{"formula": "Pm-3m TbMg(100) on Pnma MoO3(100)", "xc": "r2SCAN+rVV10 with HSE06 band edges", "remark": "this method failed a lab check: a barrier's change between two metals on one substrate; 4f levels left out", "Ec − EF at the interface [eV]": 0.06, "EF − Ev at the interface [eV]": 3.15}
{"formula": "ReO3 on α-Ga2O3(0001)", "xc": "r2SCAN with HSE06 band edges", "remark": "this method failed its lab check", "Ec − EF at the interface [eV]": 1.78, "EF − Ev at the interface [eV]": 2.84}
{"formula": "Ag(110) contact to HfS3(001)", "xc": "r2SCAN+rVV10 with HSE06 band edges", "remark": "this method failed a lab check: a barrier's change between two metals on one substrate", "Ec − EF at the interface [eV]": 0.199, "EF − Ev at the interface [eV]": 1.74}
{"formula": "LaB6 on InGaAs2(110)", "xc": "r2SCAN with HSE06 band edges", "remark": "this method failed its lab check", "Ec − EF at the interface [eV]": 0.18, "EF − Ev at the interface [eV]": 0.34}
{"formula": "YSi on ZnS(110)", "xc": "r2SCAN with HSE06 band edges", "remark": "this method failed a lab check: a barrier's change between two contacts on one III–V crystal; this method failed a lab check: a barrier's change between two nitrides or other such compounds on Si or Ge", "Ec − EF at the interface [eV]": 1.22, "EF − Ev at the interface [eV]": 2.14}
{"formula": "P63/mmc NiAs(10-10) on P-4m2 AlInAs2(100) [zincblende (110)]", "xc": "r2SCAN+rVV10 with HSE06 band edges", "remark": "this method failed a lab check: a barrier's change between two metals on one substrate", "Ec − EF at the interface [eV]": 0.64, "EF − Ev at the interface [eV]": 0.76}
{"formula": "MoIr3 on GaP(100)", "xc": "r2SCAN with HSE06 band edges", "remark": "this method failed its lab check", "Ec − EF at the interface [eV]": 1.07, "EF − Ev at the interface [eV]": 1.16}
{"formula": "SrRuO3(010) contact to CuBSe2(101)", "xc": "r2SCAN+rVV10 with HSE06 band edges", "remark": "this method failed a lab check: a barrier's change between two metals on one substrate", "Ec − EF at the interface [eV]": 1.79, "EF − Ev at the interface [eV]": 0.558}
{"formula": "CuAu3(110) contact to CuBSe2(101)", "xc": "r2SCAN+rVV10 with HSE06 band edges", "remark": "this method failed a lab check: a barrier's change between two metals on one substrate", "Ec − EF at the interface [eV]": 1.66, "EF − Ev at the interface [eV]": 0.684}
{"formula": "ScSi on AlSb(001)", "xc": "r2SCAN with HSE06 band edges", "remark": "this method failed a lab check: a barrier's change between two contacts on one III–V crystal; this method failed a lab check: a barrier's change between two nitrides or other such compounds on Si or Ge", "Ec − EF at the interface [eV]": 0.73, "EF − Ev at the interface [eV]": 0.84}
{"formula": "Ta(100) contact to HfO2(010) [Pbca]", "xc": "r2SCAN+rVV10 with HSE06 band edges", "remark": "this method failed a lab check: a barrier's change between two metals on one substrate", "Ec − EF at the interface [eV]": 1.14, "EF − Ev at the interface [eV]": 4.87}
{"formula": "TiSe(10-10) contact to AgAlSe2(110)", "xc": "r2SCAN+rVV10 with HSE06 band edges", "remark": "this method failed a lab check: a barrier's change between two metals on one substrate", "Ec − EF at the interface [eV]": 0.271, "EF − Ev at the interface [eV]": 2.04}
{"formula": "P-421c Pd4Se(110) on F-43m HoNiSb(110)", "xc": "r2SCAN+rVV10 with HSE06 band edges", "remark": "this method failed a lab check: a barrier's change between two metals on one substrate; 4f levels left out", "Ec − EF at the interface [eV]": 0.30, "EF − Ev at the interface [eV]": 0.11}
{"formula": "Sn substituting for Si at the Ti5Si3(0001)/Si(111) interface", "case": "1.95×10¹⁴ cm⁻²", "xc": "HSE06", "remark": "another sort of site lies lower; a lone dopant may differ; an idealized interface; the same calculation in r2SCAN failed its lab check", "n-type SBH [eV]": 0.51, "Schottky barrier height for holes [eV]": 0.65}
{"formula": "V3Ir on GaP(100)", "xc": "r2SCAN with HSE06 band edges", "remark": "this method failed its lab check", "Ec − EF at the interface [eV]": 1.13, "EF − Ev at the interface [eV]": 1.10}
{"formula": "LaTe(100) contact to YVO4(110)", "xc": "r2SCAN+rVV10 with HSE06 band edges", "remark": "this method failed a lab check: a barrier's change between two metals on one substrate", "Ec − EF at the interface [eV]": 0.294, "EF − Ev at the interface [eV]": 4.16}